triclinic CaSi2O5
functional: r²SCAN
mean linear CTE at 300 K: 8.3 ppm/K
mean CLTE, 300 K to 1000 K: 9.9 ppm/K
direction-averaged linear thermal expansivity at 300 K from a full quasi-harmonic calculation: 8.6 ppm/K
thermodynamic Gruneisen parameter (300 K): 1.13
thermal pressure coefficient at 300 K: 2.9 MPa/K
zero-point volume expansion: 0.87 % of volume

gamma-CuI (F-43m), (110) surface, 12.6 Å film
functional: BLYP
surface ionization potential: 4.45 eV
experiment: CuI (F-43m): surface ionisation energy = 6 eV (photoemission threshold)

intermetallic Mg3InGa2 (P4/mmm)
functional: r²SCAN
In-site V_zz: -2.08 ×10²¹ V/m²
asymmetry parameter of the electric field gradient at In: 0.00
absolute value of the nuclear quadrupole coupling constant of indium: 38.8 MHz
highest-frequency In NQR line: 6.47 MHz
Ga-site V_zz: -3.23 ×10²¹ V/m²
asymmetry parameter of the electric field gradient at Ga: 0.00

tin niobium sulfide SnNbS2 (P63/mmc)
functional: r²SCAN
DOS(E_F) (with SOC): 0.29 per eV per atom

hexagonal La2O3, migration of the Au interstitial, q = +1
functional: HSE
remark: this method missed its lab check
diffusion barrier in the (0 0 1) plane: 0.52 eV

intermetallic HfTiW4 (F-43m), (110) slab
functional: GGA-PBEsol
specific surface energy: 3.29 J/m²

intermetallic La4RuRh2 (C2/m)
functional: r²SCAN
ρλ figure of merit along the worst transport axis: 42.1 ×10⁻¹⁶ Ω m²

Y2PTe (R-3m)
functional: r2SCAN+rVV10
DOS(E_F) (with SOC): 0.37 per eV per atom

gallium aluminum phosphide GaAl2P3 (P3m1), at 4 GPa
functional: PBEsol on HSE06 bands+SOC
mean mobility of electrons over crystal directions at 300 K: 510.5 cm2/V·s
300 K electron mobility parallel to the basal plane: 506.8 cm2/V·s
electron mobility (∥ c, 300 K): 517.8 cm2/V·s
orientation-averaged mobility of holes at 300 K: 147.6 cm2/V·s
300 K ab-plane hole mobility μ_h: 174.5 cm2/V·s
hole mobility along the c axis at 300 K: 93.82 cm2/V·s

cesium thallium copper fluoride Cs2TlCuF6 (Fm-3m)
functional: r²SCAN
net magnetization: 0.00 μ_B/atom

intermetallic MnNi4 (I4/m), (110) slab, top layer a half-occupied layer of Ni, then Ni, Ni and Ni and, on the other side, top layer a half-occupied layer of Ni, then Mn
functional: r²SCAN
mean E_surf: 2.45 J/m²
mean direction-averaged surface stress (tensile positive): 2.1 N/m

SnGeSi4 (P3m1), at 2 GPa
functional: GGA-PBEsol
lowest ω_opt(Γ) (< 0 if imaginary): 54.76 cm⁻¹
mean κ_lat (T = 300 K): 38.46 W/(m·K)
300 K lattice thermal conductivity (LTC) transverse to the c axis: 43.78 W/(m·K)
c-axis lattice thermal conductivity at 300 K: 27.81 W/(m·K)
orientation-averaged phonon thermal conductivity at 300 K for isotopically pure material: 43.75 W/(m·K)

intermetallic Mo4RhPt (F-43m)
functional: PET-OMat-S (machine-learned potential)
polycrystalline longitudinal sound velocity: 4.973 km/s
isotropic aggregate V_S: 2.151 km/s
Debye temperature Θ_D from the average sound velocity: 287.6 K

Zr4PTe4 (C2/m)
functional: r2SCAN+rVV10
mean Zr Bader volume: 15.2 Å^3
mean P Bader volume: 23.9 Å^3
mean Te Bader volume: 35.9 Å^3

tetradymite-type Bi2Te2Se, F on the Se site (F(Se)), in the growth that favours it most
functional: r2SCAN+rVV10 with HSE06 band edges
remark: further charges may be stable
E_form (E_F at midgap): 0.78 eV

intermetallic Sr4Ir2Ga3 (C2/m)
functional: r²SCAN
incompressibility: 44 GPa